gallium bromide (R-3c) | AM05 | calculated VBM–CBM gap 0.81 eV
elemental thallium (P6₃/mmc), external pressure of 1 GPa | LDA (VWN) | calculated VBM–CBM gap 0.00 eV; vs lab value: Tl (P63/mmc) at ambient pressure: band gap = 0 eV (a metal, no gap)